DFT results

| Compound | Symmetry | Functional | Result |
|---|---|---|---|
| ZnCoF$_6$ | R$\bar{3}$ | r2SCAN+U | rms displacement at 298 K (Zn, c) 0.088 Å; rms displacement at 298 K (Zn, perpendicular to c) 0.092 Å; rms displacement at 298 K (Co, c) 0.073 Å; rms displacement at 298 K (Co, perpendicular to c) 0.078 Å; rms displacement at 298 K (F, c) 0.109 Å; rms displacement at 298 K (F, perpendicular to c) 0.107 Å |
| NaGaO2 | Pna21 | r²SCAN | rms displacement at 298 K (Na, a) 0.119 Å; rms displacement at 298 K (Na, b) 0.100 Å; rms displacement at 298 K (Na, c) 0.124 Å; rms displacement at 298 K (Ga, a) 0.079 Å; rms displacement at 298 K (Ga, b) 0.076 Å; rms displacement at 298 K (Ga, c) 0.081 Å |
| Ba2YCr3O7 | Pmmm | r2SCAN+U | rms displacement at 298 K (Cr, a) 0.067 Å; rms displacement at 298 K (Cr, b) 0.054 Å; rms displacement at 298 K (Cr, c) 0.063 Å; rms displacement at 298 K (O, a) 0.085 Å; rms displacement at 298 K (O, b) 0.074 Å; rms displacement at 298 K (O, c) 0.080 Å |
| PdSiS$_3$ | C2/m | r2SCAN+rVV10 | rms displacement at 298 K (Pd, a) 0.130 Å; rms displacement at 298 K (Pd, b) 0.082 Å; rms displacement at 298 K (Pd, c) 0.105 Å; rms displacement at 298 K (Si, a) 0.137 Å; rms displacement at 298 K (Si, b) 0.083 Å; rms displacement at 298 K (Si, c) 0.107 Å |